Computed values

[band alignment in G0W0 (on r²SCAN's bands)] (100) MgZnTe2 surface (No. 115) (remark: from the mean of two faces 0.3 eV apart): surface G₀W₀ ionisation potential (IP) = 6.68 eV, surface one-shot GW electron affinity at the most stable facet = 3.57 eV